DFT results

compound & space group & theory & result \\
\hline
Hf$_{2}$PtGe & P2$_{1}$/m & HISS & conventional cell volume (8 atoms) 150.9 Å³ \\
La$_{2}$CoCrO$_{6}$ & P2$_{1}$/c & DFT-PBE & conventional cell volume 232.6 Å³; number of formula units Z 2 \\
C15 ZrV$_{2}$ & - & PBE+D3 & conventional cell volume (24 atoms) 379.9 Å³ \\
CdZn4S5 & R3m & PET-OMat-S (machine-learned potential) & conventional cell volume (hexagonal axes) 639.6 Å³; number of formula units Z 3 \\
MgZrPd$_{2}$ & I4/mmm & hybrid DFT (HSE06) & conventional cell volume (Z = 2) 138.4 Å³ \\
Zr5Sb4 & P63/mcm & DFT (r2SCAN) & conventional cell volume (Z = 2) 400.5 Å³ \\
Na3OI & Pm-3m & RPBE & conventional cell volume (5 atoms) 113.4 Å³ \\
Sc$_{3}$InN$_{4}$ & P4/mmm & DFT-PBE & conventional cell volume 95.17 Å³; number of atoms in the cell 8 \\
CuAg$_{2}$Au$_{3}$ & P4/mmm & DFT (r2SCAN) & conventional cell volume (Z = 1) 98.52 Å³ \\
Co3B & Pnma & DFT (r2SCAN) & conventional cell volume 147.8 Å³; number of formula units Z 4 \\
Mo$_{3}$Ru$_{2}$Cu$_{3}$ & Amm2 & DFT-PBEsol & conventional cell volume 216.9 Å³; number of atoms in the cell 16 \\
antifluorite Be$_{2}$Si & - & PET-OMAD-S (machine-learned potential) & conventional cell volume 145.8 Å³; number of atoms in the cell 12 \\
Pt$_{2}$CuAl$_{3}$ & P$\bar{3}$m1 & rSCAN & conventional cell volume (6 atoms) 83.70 Å³; volume per atom 13.95 Å³ \\
BaLa$_{3}$Pd & I4mm & r2SCAN+D3(BJ)-ATM & conventional cell volume (10 atoms) 383.4 Å³ \\
La$_{2}$AgIn$_{3}$ & P3m1 & DFT (r2SCAN) & conventional cell volume 167.1 Å³; number of atoms in the cell 6 \\
TiPd$_{3}$SiGe & P$\bar{6}$m2 & DFT (r2SCAN) & conventional cell volume (Z = 1) 89.12 Å³ \\